GGA-PBEsol run on nickeline (NiAs) finished: ρ = 8.005 g cm⁻³, ⟨dNN⟩ = 2.417 Å, lattice constant a = 3.598 Å, unit-cell edge length c = 4.945 Å, avg. NN distance at the As site (6 neighbors) = 2.417 Å; vs experiment: density = 7.8 g/cm³ (niccolite), a = 3.618, c = 5.034 Å (niccolite, 298 K, X-ray diffraction)
r²SCAN run on Sc2InC MAX phase finished: ρ = 4.85 g cm⁻³, crystal binding energy relative to isolated atoms = 5.20 eV per atom, D(EF) = 0.26 per eV per atom
r²SCAN run on Rb4PdO3 (#74) finished: ρ = 4.60 g cm⁻³, decomposition energy (negative if stable) = 147 meV per atom, crystal binding energy relative to isolated atoms = 2.90 eV per atom
r²SCAN run on GdWC2 (Pnma) finished: ρ = 11.42 g cm⁻³, crystal binding energy relative to isolated atoms = 7.13 eV per atom, D(EF) = 0.30 per eV per atom
r²SCAN run on WNi (#141) finished: ρ = 15.11 g cm⁻³, decomposition energy (negative if stable) = 280 meV per atom, crystal binding energy relative to isolated atoms = 6.08 eV per atom, D(EF) = 0.96 per eV per atom
r2SCAN+D3 run on Cl (#64) finished: ρ = 2.23 g cm⁻³; vs experiment: density = 2.09 g/cm³ (solid, solidified gas)
r²SCAN run on Ga2SiO5 (P21/m) finished: ρ = 4.33 g cm⁻³, decomposition energy (negative if stable) = 25 meV per atom, crystal binding energy relative to isolated atoms = 5.48 eV per atom
r²SCAN run on La2ThO4Te (#123) finished: ρ = 7.53 g cm⁻³, decomposition energy (negative if stable) = 14 meV per atom, crystal binding energy relative to isolated atoms = 7.05 eV per atom
r²SCAN run on ZrOsB (#62), spin-unpolarized finished: ρ = 11.82 g cm⁻³, crystal binding energy relative to isolated atoms = 7.21 eV per atom, D(EF) = 0.734 per eV per atom
r2SCAN+U+rVV10 run on MnV2O3(OH)3 (#1) finished: ρ = 3.76 g cm⁻³, decomposition energy (negative if stable) = 48 meV per atom
r²SCAN run on Rb2TiNF3 (#44) finished: ρ = 3.98 g cm⁻³, crystal binding energy relative to isolated atoms = 4.55 eV per atom
r²SCAN run on NaIn2GaF6 (Fm-3m) finished: ρ = 4.90 g cm⁻³, decomposition energy (negative if stable) = 29 meV per atom, crystal binding energy relative to isolated atoms = 3.90 eV per atom
r²SCAN run on MoCoGe (#216) finished: ρ = 8.61 g cm⁻³, decomposition energy (negative if stable) = 125 meV per atom, crystal binding energy relative to isolated atoms = 4.74 eV per atom, D(EF) = 1.06 per eV per atom
r²SCAN run on CaCo2Si2 (#139) finished: ρ = 4.81 g cm⁻³, decomposition energy (negative if stable) = -48 meV per atom, crystal binding energy relative to isolated atoms = 4.72 eV per atom, D(EF) = 0.32 per eV per atom
r²SCAN run on ScNbB4 (#191) finished: ρ = 5.27 g cm⁻³, crystal binding energy relative to isolated atoms = 6.81 eV per atom, D(EF) = 0.15 per eV per atom
r²SCAN run on NiPdTe (#129) finished: ρ = 9.59 g cm⁻³, crystal binding energy relative to isolated atoms = 3.84 eV per atom, D(EF) = 0.72 per eV per atom